Computed values

DFT (r2SCAN) run on Mn3Al (P63/mmc), (10-12) surface finished: work function Φ = 4.01 eV